First-principles data

* RhGaO3 [Pna21]: DFT-r2SCAN cell volume per atom 9.8 Å^3/atom
* CdSe [Fm-3m]: DFT-r2SCAN energy relative to wurtzite 106.8 meV per atom
* IrThSi [P-6m2]: DFT-r2SCAN ρ 11.96 g cm⁻³, formation energy with respect to competing phases 73 meV per atom, crystal binding energy relative to isolated atoms 6.94 eV/atom, DOS(E_F) 0.95 per eV per atom
* CeCl2F6 [C2]: r2SCAN+rVV10 cell volume per atom 15.9 Å^3/atom